Compound	Space group	Theory	Density of states at the Fermi level [per eV per atom]
Co₃Ge₂	#63	DFT-r2SCAN	0.48
Cu₂NbSe₄	#111	r2SCAN+rVV10	0.59
AgBa₂Ge₃Mg₄	#115	DFT-r2SCAN	0.20
ZrNbBi	I4/mmm	DFT-r2SCAN	0.52
FeMnZr	#74	DFT-r2SCAN	0.76
Ag₆Au₁₂Pt	#148	DFT-r2SCAN	0.29
PtRhTe₄	#10	r2SCAN+rVV10	0.26
CrIr₂Rh₉	#123	DFT-r2SCAN	1.04
Au₂Si₂U	#129	DFT-r2SCAN	0.44
AgCu₃La₄	#25	DFT-r2SCAN	0.76
Ge₃LaTa	#194	DFT-r2SCAN	0.47
BaIn₄Rh	#63	DFT-r2SCAN	0.46
As₂C₂Ta₃Ti	#156	DFT-r2SCAN	0.25
CrIr3	Pmmn	DFT-r2SCAN	0.89
Ag₆BaSi₂	#123	DFT-r2SCAN	0.27
Cu₂HfZn₃	#194	DFT-r2SCAN	0.36
Fe₃O₂₄P₆W	#146	r2SCAN+U	0.18
Ca2Pd3	Immm	DFT-r2SCAN	0.31
NiPt₃	#44	DFT-r2SCAN	0.95
FeHf₂Rh	#123	DFT-r2SCAN	0.52
GaGeTa₄	#124	DFT-r2SCAN	0.47
AgSn₂Sr	#63	DFT-r2SCAN	0.39
AgNi₂Y₆	#71	DFT-r2SCAN	1.06
BaGa₂Ge₂Sr₂	#71	DFT-r2SCAN	0.27